Calculated properties

1. Be1 Cu1 Ga1 Hg1 Te4 (I4̄): r2SCAN total magnetic moment per formula unit 0.00 μB
2. LiCoSb (F-43m): r2SCAN total spin moment per formula unit 0.00 μB
3. LaMn2Ni4 (P63/mmc): r2SCAN total spin moment 9.4 μB per formula unit
4. Bi1 Co2 Ti1 (Fm3̄m): PBEsol (remark: another spin order may be lower) magnetic moment 1.73 μB/formula unit